Calculations on Rb3LaSc2Se6 (space group C2/m) with r²SCAN with spin–orbit coupling yield a VB spin splitting of 0.00 meV, a valence-band spin-splitting strength αv of 0.00 eV Å, a conduction band spin-splitting energy of 0.00 meV and a coefficient α of the linear-in-k spin splitting in the conduction band of 0.00 eV Å. With DFT-r2SCAN, we obtain for Ti3Pd12Al (space group P4/mmm) a PDOS(EF) of titanium 3d orbitals per eV per atom of Ti of 0.31, a PDOS(EF) of palladium 4d orbitals per eV per atom of Pd of 0.068 and a PDOS(EF) of aluminum 3p orbitals per eV per atom of Al of 0.14. With r²SCAN with spin–orbit coupling, we obtain for CuHg2GaTe4 (space group I-42m) (remark: The undoped crystal's own electrons and holes change the coefficient by 10 μV/K or more up to 10¹⁹ per cm³ at 300 K, up to 10¹⁹ at 600 K and up to 10²⁰ at 900 K, and the second set's often at heavier doping and lower temperature too. Those values, of which some even have their sign reversed, hang on the gap, and on giving electrons and holes the same relaxation time. r2SCAN usually makes a gap too narrow) a Seebeck coefficient S of the undoped material at 300 K of -84 μV K⁻¹, a Seebeck coefficient S of the undoped material at 600 K of -69 μV K⁻¹ and a Seebeck coefficient S of the undoped material at 900 K of -64 μV K⁻¹. With DFT-r2SCAN, we obtain for monoclinic GeIr2O5 (space group Pm, No. 6) a formation energy of -1.12 eV per atom. Calculations on monoclinic Pt2Zn3 (space group C2/m, No. 12) with DFT-r2SCAN yield a product of resistivity and electron mean free path along the least favourable axis of 12.2 ×10⁻¹⁶ Ω m². With DFT-r2SCAN, we obtain for a neutral Ga vacancy in Co5GaAl2B2 (space group P4/mbm) (Ga-rich) a formation energy E_f of 2.05 eV. Calculations on rhombohedral LiNO3 (space group R-3c, No. 167) with DFT-r2SCAN yield a net spin moment of 0.00 μB/atom. With DFT-r2SCAN, we obtain for tetragonal Ta5Co4P4 (space group I4/m, No. 87) (remark: metallic, and in good metals electrons carry most of the heat) a Pugh's ductility index (B/G) of 1.89, a longitudinal sound velocity of 5.85 km/s, a transverse wave speed cT of 3.26 km/s, an average sound velocity of 3.63 km/s, a characteristic Debye temperature Θ of 459 K and a theoretical minimum κL of 1.2 W/m-K. Calculations on an O self-interstitial (O(i)) in monoclinic Ta2O3(TeO3)2 (space group P2_1/c, No. 14) with r²SCAN with HSE06 band edges (remark: further charges may be stable) yield a number of unpaired spins in charge state +2 of 2, a number of unpaired spins in charge state +1 of 1 and a number of unpaired spins in charge state -2 of 0.00. Calculations on Ca2AlGaSb2O10 (space group C2) with DFT-r2SCAN yield a frequency of the lowest Γ-point optical mode (negative values denote imaginary frequencies) of 59.60 cm-1, a direction-averaged optical dielectric constant of 3.361 and a static refractive index n(0) averaged over directions of 1.833. With the study of a defect in HSE06 (with r²SCAN's lattice and size correction), we obtain for Nb substituting for Ga (Nb(Ga)) in La4Ga2O9 cuspidine an EC − ED (HSE06) of 1.24 eV, a HSE06 defect acceptor level above the VBM of 4.20 eV and a HSE06-calculated depth ΔE of the deepest defect level from the closer of Ec and Ev of 1.74 eV. Calculations on rhombohedral Nb2AuC (space group R-3m, No. 166) with DFT-r2SCAN yield a density of states at the Fermi level with spin-orbit coupling of 0.53 per eV per atom. With DFT-r2SCAN, we obtain for Ba2Y3Si2O8F5 (space group Pba2) a maximum thickness-shear-mode (TSM) coupling coefficient k² of 3.9 %, a highest e31,f under substrate clamping of 0.68 C/m² and a maximum thin-film energy harvesting figure of merit of 5.5 GPa. With MACE-MPA-0 (machine-learned potential), we obtain for Ni6CuGe (space group P-6m2) a compression modulus of 173 GPa. Calculations on Sr3Ge2N2 (space group P21/m) with HSE06 with spin–orbit coupling yield a Seebeck coefficient S of the undoped material at 300 K of -3 μV K⁻¹, a Seebeck coefficient S of the undoped material at 600 K of -5 μV K⁻¹ and a Seebeck coefficient S of the undoped material at 900 K of -8 μV K⁻¹. Calculations on a Fe–Sc defect pair (Fe(Ga)–Sc(Ga)) in wurtzite GaN with DFT-HSE06 yield a total magnetic moment in charge state +1 of 4 μB, a total magnetic moment in charge state 0 of 5 μB and a total magnetic moment in charge state -1 of 4 μB. Calculations on Hf5In2C3 (space group R-3m) with DFT-r2SCAN yield a color coordinate L* of 75, a color coordinate a* of 0.00, a CIELAB b* of 2 and a C* (CIELAB color) of 2. With r²SCAN+rVV10, we obtain for CsCl-type TlI a cell parameter a of 4.186 Å. In experiments on it, a = 4.198 Å (CsCl type). Calculations on NaYHgCl6 (space group P-31c) with r²SCAN+rVV10 yield an energy above the ground-state hull of 25 meV per atom, an E_coh per atom of 3.50 eV per atom, a theoretical density of 3.66 g cm⁻³ and a DFT+SOC formation energy of -1.933 eV per atom. Calculations on monoclinic Li4BiMnO6 (space group C2, No. 5) with r²SCAN+U yield a formation energy of -1.87 eV per atom. Calculations on Li2AgBrCl2 (space group Cmc21) with DFT-r2SCAN yield a DOS effective mass md* of the conduction band of 0.47 m0, a CB effective density of states at 300 K of 8e+18 per cm³, an energy separation to the next conduction band of 1.39 eV, a hole eff. mass of 2.4 m0, a hole density-of-states effective mass of 15 m0 and an effective density of states in the valence band at 300 K of 1.5e+21 per cm³. Calculations on amorphous 57.1SiO2·14.3La2O3·28.6TiO2 with DFT-r2SCAN (remark: a learned potential made the glass) yield a static relative permittivity εr of 12.2. With HSE06 with spin–orbit coupling, we obtain for negative charge carriers (e⁻) in monoclinic CaSc2Se4 (space group P2/m, No. 10) a Seebeck coefficient at 300 K and a carrier concentration of 1e+18 cm⁻³ of -451 μV K⁻¹, a Seebeck coefficient at 300 K and a carrier concentration of 1e+19 cm⁻³ of -259 μV K⁻¹, a Seebeck coefficient at 300 K and a carrier concentration of 1e+20 cm⁻³ of -108 μV K⁻¹ and a Seebeck coefficient at 300 K and a carrier concentration of 1e+21 cm⁻³ of -36 μV K⁻¹. Calculations on monoclinic RbVP2O7 (space group P2_1/c, No. 14) with r²SCAN+U yield a Curie temperature (Tc) of 7.0 K, a mean-field ordering temperature of 10 K, a ΘCW of 10 K, a spin-wave bandwidth of 4.8 meV, a spin-wave exchange stiffness D of 11 meV Å² and an exchange stiffness of 0.06 pJ/m.